Computed values

[r2SCAN+U+rVV10] Br9 Cr2 K3 (P63/m, no. 176): energy above the ground-state hull = 0.0 meV atom⁻¹, density ρ = 3.77 g/cc